DFT results

| Crystal | Symmetry | Functional | Result |
|---|---|---|---|
| Ni3InSn2 | P6/mmm | DFT-PBEsol | cell volume V 100.7 Å³; number of atoms in the cell 6 |
| RhPd8 | I4/mmm, #139 | PET-OMat-S (machine-learned potential) | cell volume V (18 atoms) 273.4 Å³; volume per atom 15.19 Å³ |
| C14H4Se12 | P2_1, #4 | PET-OMat-S+D3(BJ) (machine-learned potential) | cell volume V (60 atoms) 1033 Å³ |
| Cs2FeVO5 | Imma | DFT (r2SCAN) | cell volume V (36 atoms) 740.9 Å³ |